| Formula | Space group | System | Theory | Remark | Result |
|---|---|---|---|---|---|
| Rb$_2$PtC$_2$ | P-3m1, trigonal | mobile holes (h⁺) | r2SCAN + spin-orbit coupling | The undoped crystal's own electrons and holes change the coefficient by 10 μV/K or more up to 10¹⁹ per cm³ at 900 K, and the second set's often at heavier doping and lower temperature too. Those values hang on the gap, and on giving electrons and holes the same relaxation time. r2SCAN usually makes a gap too narrow. HSE06 gives these bands a gap of 1.49 eV | (S²σ/τ)_max at T = 300 K 67 ×10¹⁰ W/(m K² s); (S²σ/τ)_max at T = 600 K 90 ×10¹⁰ W/(m K² s); (S²σ/τ)_max at T = 900 K 110 ×10¹⁰ W/(m K² s) |
| CaPdTe | P63/mmc | electrons | HSE06 + spin-orbit coupling | - | maximum power factor divided by relaxation time at 300 K with a Seebeck coefficient magnitude of at least 100 μV/K 1.4 ×10¹⁰ W/(m K² s) |
| Hg$_3$SeS$_2$ | Cmc2$_1$, orthorhombic | conduction-band electrons | r2SCAN + spin-orbit coupling | The undoped crystal's own electrons and holes change the coefficient by 10 μV/K or more up to 10¹⁸ per cm³ at 300 K, up to 10¹⁹ at 600 K and up to 10¹⁹ at 900 K, and the second set's often at heavier doping and lower temperature too. Those values hang on the gap, and on giving electrons and holes the same relaxation time. r2SCAN can close a real gap. HSE06 gives these bands a gap of 0.23 eV | (S²σ/τ)_max at T = 300 K 0.59 ×10¹⁰ W/(m K² s); (S²σ/τ)_max at T = 600 K 2.1 ×10¹⁰ W/(m K² s); (S²σ/τ)_max at T = 900 K 4.3 ×10¹⁰ W/(m K² s) |
| BiSiSe3 | R-3 | electrons | r2SCAN + spin-orbit coupling | The undoped crystal's own electrons and holes change the coefficient by 10 μV/K or more up to 10¹⁸ per cm³ at 600 K and up to 10¹⁹ at 900 K, and the second set's often at heavier doping and lower temperature too. Those values hang on the gap, and on giving electrons and holes the same relaxation time. r2SCAN usually makes a gap too narrow. HSE06 gives these bands a gap of 0.72 eV | maximum power factor divided by relaxation time at 300 K with a Seebeck coefficient magnitude of at least 100 μV/K 2.3 ×10¹⁰ W/(m K² s); maximum power factor divided by relaxation time at 600 K with a Seebeck coefficient magnitude of at least 100 μV/K 10 ×10¹⁰ W/(m K² s) |
| BaCaMgAs$_2$ | Cmc2$_1$, orthorhombic | mobile holes (h⁺) | r2SCAN + spin-orbit coupling | The undoped crystal's own electrons and holes change the coefficient by 10 μV/K or more up to 10¹⁸ per cm³ at 900 K, and the second set's often at heavier doping and lower temperature too. Those values hang on the gap, and on giving electrons and holes the same relaxation time. r2SCAN usually makes a gap too narrow. HSE06 gives these bands a gap of 1.19 eV | (S²σ/τ)_max at T = 300 K 3.6 ×10¹⁰ W/(m K² s); (S²σ/τ)_max at T = 600 K 11 ×10¹⁰ W/(m K² s); (S²σ/τ)_max at T = 900 K 20 ×10¹⁰ W/(m K² s) |
| YbGa2 | P63/mmc | electrons | r2SCAN + spin-orbit coupling | The undoped crystal's own electrons and holes change the coefficient by 10 μV/K or more up to 10²¹ per cm³ at 300 K, up to 10²¹ at 600 K and up to 10²¹ at 900 K, and the second set's often at heavier doping and lower temperature too. Those values hang on the overlap, and on giving electrons and holes the same relaxation time. r2SCAN can close a real gap | (S²σ/τ)_max at T = 300 K 27 ×10¹⁰ W/(m K² s); (S²σ/τ)_max at T = 600 K 66 ×10¹⁰ W/(m K² s); (S²σ/τ)_max at T = 900 K 87 ×10¹⁰ W/(m K² s) |
| AgAlSnTe4 | I-4 | electrons | r2SCAN + spin-orbit coupling | The undoped crystal's own electrons and holes change the coefficient by 10 μV/K or more up to 10¹⁹ per cm³ at 900 K, and the second set's often at heavier doping and lower temperature too. Those values hang on the gap, and on giving electrons and holes the same relaxation time. r2SCAN usually makes a gap too narrow. HSE06 gives these bands a gap of 0.96 eV | maximum power factor divided by relaxation time at 300 K with a Seebeck coefficient magnitude of at least 100 μV/K 2.5 ×10¹⁰ W/(m K² s); maximum power factor divided by relaxation time at 600 K with a Seebeck coefficient magnitude of at least 100 μV/K 7.1 ×10¹⁰ W/(m K² s); maximum power factor divided by relaxation time at 900 K with a Seebeck coefficient magnitude of at least 100 μV/K 21 ×10¹⁰ W/(m K² s) |
| CdSiAsP | Cc, monoclinic | mobile holes (h⁺) | HSE06 + spin-orbit coupling | - | maximum power factor divided by relaxation time at 300 K with a Seebeck coefficient magnitude of at least 100 μV/K 6.2 ×10¹⁰ W/(m K² s) |
| Ba3Nb2O2(PO4)4 | P-1 | electrons | r2SCAN + spin-orbit coupling | The electrons are so heavy that they may hop rather than move in bands, which the calculation assumes | (S²σ/τ)_max at T = 300 K 5.9 ×10¹⁰ W/(m K² s); (S²σ/τ)_max at T = 600 K 4.5 ×10¹⁰ W/(m K² s); (S²σ/τ)_max at T = 900 K 3.3 ×10¹⁰ W/(m K² s) |
| ordered BeSn$_{0.5}$Si$_{0.5}$As$_2$ | I-4, tetragonal | mobile holes (h⁺) | r2SCAN + spin-orbit coupling | The undoped crystal's own electrons and holes change the coefficient by 10 μV/K or more up to 10¹⁸ per cm³ at 900 K, and the second set's often at heavier doping and lower temperature too. Those values hang on the gap, and on giving electrons and holes the same relaxation time. r2SCAN usually makes a gap too narrow. HSE06 gives these bands a gap of 1.20 eV | (S²σ/τ)_max at T = 300 K 7.3 ×10¹⁰ W/(m K² s); (S²σ/τ)_max at T = 600 K 28 ×10¹⁰ W/(m K² s); (S²σ/τ)_max at T = 900 K 57 ×10¹⁰ W/(m K² s) |
| Ba$_3$Ca$_2$Si$_2$N$_6$ | C2/c, monoclinic | conduction-band electrons | r2SCAN + spin-orbit coupling | - | (S²σ/τ)_max at T = 300 K 3.2 ×10¹⁰ W/(m K² s) |
| beta-hafnium molybdate | C2/c, monoclinic | conduction-band electrons | r2SCAN + spin-orbit coupling | - | (S²σ/τ)_max at T = 300 K 6.6 ×10¹⁰ W/(m K² s); (S²σ/τ)_max at T = 600 K 15 ×10¹⁰ W/(m K² s); (S²σ/τ)_max at T = 900 K 18 ×10¹⁰ W/(m K² s) |
| MgP$_2$ | Cmce, orthorhombic | conduction-band electrons | r2SCAN + spin-orbit coupling | - | (S²σ/τ)_max at T = 300 K 6.7 ×10¹⁰ W/(m K² s); (S²σ/τ)_max at T = 600 K 25 ×10¹⁰ W/(m K² s); (S²σ/τ)_max at T = 900 K 51 ×10¹⁰ W/(m K² s) |
| La$_2$Zr$_2$O$_5$Se$_2$ | I4/mmm, tetragonal | mobile holes (h⁺) | r2SCAN + spin-orbit coupling | - | (S²σ/τ)_max at T = 300 K 4.2 ×10¹⁰ W/(m K² s); (S²σ/τ)_max at T = 600 K 8.0 ×10¹⁰ W/(m K² s); (S²σ/τ)_max at T = 900 K 16 ×10¹⁰ W/(m K² s) |
| Al2S3 | R-3c | electrons | HSE06 + spin-orbit coupling | - | maximum power factor divided by relaxation time at 300 K with a Seebeck coefficient magnitude of at least 100 μV/K 5.7 ×10¹⁰ W/(m K² s); maximum power factor divided by relaxation time at 600 K with a Seebeck coefficient magnitude of at least 100 μV/K 16 ×10¹⁰ W/(m K² s) |
| CaHAsO$_4$·2H$_2$O | Cc, monoclinic | conduction-band electrons | r2SCAN + spin-orbit coupling | - | (S²σ/τ)_max at T = 300 K 3.0 ×10¹⁰ W/(m K² s); (S²σ/τ)_max at T = 600 K 8.2 ×10¹⁰ W/(m K² s); (S²σ/τ)_max at T = 900 K 15 ×10¹⁰ W/(m K² s) |